First-principles data

Formula  Space group  Method  Result
Ta2WMo6  C2/m  HSE12s  unit-cell volume 286.0 Å³; number of formula units Z 2
HfNbSe4  C2/m  r²SCAN+rVV10  conventional cell volume 281.9 Å³; number of atoms in the cell 12
CaMg2Bi2  P-3m1  PET-MAD-S 1.6 (machine-learned potential)  unit cell volume 152.2 Å³; number of formula units Z 1
CaCl2  R-3m  rev-vdW-DF2  cell volume (hexagonal axes, 9 atoms) 245.7 Å³
DyCoSn  Pnma  r²SCAN  cell volume 250.3 Å³; number of atoms in the cell 12
CdLuAsS  R3m  r²SCAN  volume of the conventional unit cell (hexagonal axes, Z = 3) 343.2 Å³
PtZn  Pmmn  SevenNet-l3i5 (machine-learned potential)  unit-cell volume (4 atoms) 60.26 Å³; volume per atom 15.07 Å³
PbSi5C3Ge3  Cm  SevenNet-0 (machine-learned potential)  unit-cell volume 388.7 Å³; number of atoms in the cell 24; volume per atom 16.20 Å³
Li2AgBi  F-43m  AM05  unit cell volume 311.5 Å³; number of atoms in the cell 16
BeOsGe  I4mm  LDA  conventional cell volume (Z = 2) 70.70 Å³
PB3O6  C2  LDA  unit cell volume 196.4 Å³; number of atoms in the cell 20
InGaSe  P3m1  r²SCAN+rVV10  unit cell volume 70.65 Å³; number of formula units Z 1
TlIn  R-3m  PBE  volume of the unit cell (hexagonal axes, 6 atoms) 173.2 Å³
C15 NbCo2  Fd-3m  SevenNet-0 (machine-learned potential)  volume of the conventional unit cell (Z = 8) 307.8 Å³
Ac2Ag2In  Cmmm  r²SCAN  cell volume (10 atoms) 296.4 Å³
VRu4Ge3  I4/mmm  GAM  unit cell volume 216.2 Å³; number of formula units Z 2; volume per atom 13.51 Å³
TiRuAl5  P4/mmm  HSE06  cell volume V 111.5 Å³; number of atoms in the cell 7; volume per atom 15.93 Å³
BaPtBiO6  P-31c  r²SCAN  cell volume 296.9 Å³; number of formula units Z 2
PbCdSe2  Pnma  r²SCAN+rVV10  unit cell volume (Z = 4) 463.4 Å³; volume per atom 28.96 Å³
Fe5IrAl6  Cmmm  r²SCAN  conventional cell volume (24 atoms) 305.5 Å³; volume per atom 12.73 Å³
Bi2VO4  P21/c  r²SCAN+U+rVV10  unit cell volume (Z = 8) 860.7 Å³; volume per atom 15.37 Å³
HfTaN2  P-6m2  PBEsol  conventional cell volume 44.35 Å³; number of atoms in the cell 4
ScAsSe3  P21/m  PBEsol  volume of the conventional unit cell (Z = 2) 237.8 Å³
Pb3C2Ge  P3m1  PBE+SOC  volume of the unit cell (Z = 1) 140.8 Å³